formula & space group & system & theory & relaxation energy for hole capture in charge state -1 [eV] & mean phonon energy of the q → q + 1 hole-capture transition with q = -1 [meV] & Huang–Rhys factor (lower bound) for hole capture in the -1 charge state \\
\hline
zinc-blende GeSi & F-43m & Ir on Ge's site & r²SCAN with HSE06 band edges & 0.20 & 30 & 6.8 \\